First-principles data

At the RPBE level, C1b MnNiSb shows a lattice constant a of 5.970 Å. In experiments on it, a = 5.93 Å (half-Heusler). At the MACE-MPA-0 (machine-learned potential) level, RbCd₄P₂As [No. 166] shows a formation energy of -0.22 eV per atom. According to r²SCAN, Y₆NiSi₂S₁₄ [No. 143] has a magnetisation μ0M of 0.049 T. At the r2SCAN+rVV10 level, Rb3Sc2PaTe6 [C2/m] shows an orbital-resolved DOS at EF for Sc 3d (eV⁻¹ per Sc atom) of 1.73, an orbital-resolved DOS at EF for Pa 6d (eV⁻¹ per Pa atom) of 0.96, an orbital-resolved DOS at EF for Pa 5f (eV⁻¹ per Pa atom) of 2.24, an orbital-resolved DOS at EF for Te 5s (eV⁻¹ per Te atom) of 0.005 and an orbital-resolved DOS at EF for Te 5p (eV⁻¹ per Te atom) of 0.057. At the r2SCAN+U level, Pb₂ZnFeO₆ [No. 146] shows a shear modulus G of 50.6 GPa, an E-modulus of 135 GPa, a negative ratio of transverse to axial strain of 0.33, a density of 8.44 g/cc, a modulus of hydrostatic compression of 125 GPa and an A^U of 0.60. At the HSE06 level, Sr4IrO6 [R-3c] shows a largest absolute integrated magnetization in any Ir atomic sphere of 0.52 μB. According to r²SCAN, FeCo₆ [No. 166] has a L* (CIELAB colour) of 76, an a* value of 0.00, a yellowness (b*) of -5 and a C* of 5. At the HSE06+SOC level, SrAu₂SnS₄ [No. 23] shows an intrinsic thermopower at 900 K of -82 uV/K. At the r2SCAN+rVV10 level, Cs4AuBr3 [Cmmm] shows an electron DOS effective mass of 1.3 mₑ, a 300 K effective density of conduction-band states NC of 3.8e+19 per cm³, an energy difference between the first and second conduction bands of 0.40 eV, an effective mass of holes of 4.8 mₑ, a m*_DOS,h of 5.7 mₑ and a 300 K effective density of valence-band states NV of 3.4e+20 per cm³. At the PET-OMat-S (machine-learned potential) level, In₄Al₂PSb₅ [No. 156] (+1.5% biaxial strain in the (0001) plane) shows a strain energy of 3.979 meV/atom and an average in-plane stress (tensile positive) of 1.292 GPa. According to r2SCAN+rVV10, C₃₄H₃₁NO₂ [No. 1] has a formation energy of -0.07 eV per atom. At the r²SCAN level, Be substituting for Cu in delafossite CuGaO2 [R-3m] (25% Be) shows a lattice constant a of 3.025 Å, a lattice parameter c of 16.81 Å, a mean dopant-site bond length (CN = 2) of 1.534 Å and a relative variation of the volume per atom of 1.137 %. At the r²SCAN level, LaCuGe [No. 109] shows a n(La 5d) per atom summed over filled states of 2.1, a band center ε_5d − EF of occupied La states of -2.27 eV, a n(La 4f) per atom summed over filled states of 0.2, a band center ε_4f − EF of occupied La states of -1.56 eV, a n(Cu 3d) per atom summed over filled states of 9.7 and a band center ε_3d − EF of occupied Cu states of -3.30 eV. At the PBEsol level, TiAlSi [No. 63] shows a lowest ω_opt(Γ) (< 0 if imaginary) of 172.4 cm-1, a λe-ph of 0.262 and a 300 K electron mean free path of 10.81 nm. According to r2SCAN+U, Cs₂TlVOF₅ [No. 107] has a magnitude of CQ(O) of 1.03 MHz and a highest NQR transition frequency for O of 0.310 MHz. At the r²SCAN level, VFe9Al2 [P4/mmm] shows a magnitude of CQ(Al) of 0.605 MHz and a highest NQR transition frequency for Al of 0.182 MHz.